Tl2PbF6 (P-3m1) by r2SCAN+rVV10 -> density 8.05 g/cm³, cohesive energy 3.59 eV/atom
Be22Re (No. 227) by r²SCAN -> volume 8.2 Å³/atom